Simulation summary

At the DFT-PBEsol level, GaAlBiSb [No. 9] shows a lowest zone-center optical phonon frequency (negative if imaginary) of 41.39 cm^-1.

According to DFT-r2SCAN, KAg2PS4 [No. 121] has a maximum Pockels coefficient r_max of 4.93 pm/V, a largest product of the cubed refractive index and the Pockels coefficient of 60.5 pm/V and a maximum electro-optic figure of merit n³r/ε (ε along the field) of 6.55 pm/V.

According to DFT-r2SCAN, Be4SO3 [Amm2] (-2% biaxial strain in the (001) plane) has a first-shell Be bond distance (max.) of 1.771 angstrom and a strain perpendicular to the (001) plane of 1.092 %.

According to DFT-HSE06, Ca2CoSbO6 [P21/c] has a calculated min. direct gap of 2.87 eV and a calculated Eg^SOC of 2.85 eV.